Computed values

## Ca2NiGa3 (Cm, monoclinic)
r²SCAN results
conventional cell volume: 238.2 Å³
number of formula units Z: 2
volume per atom: 19.85 Å³

## KNaTa2O6 (Amm2, orthorhombic)
SevenNet-0 (machine-learned potential) results
unit cell volume: 257.2 Å³
number of formula units Z: 2

## spinel CdGa2O4 (Fd-3m, cubic)
AM05 results
unit cell volume: 652.7 Å³
number of atoms in the cell: 56

## Nb2W4C3N3 (P3m1, trigonal)
PET-OMat-S (machine-learned potential) results
unit cell volume (12 atoms): 129.6 Å³
volume per atom: 10.80 Å³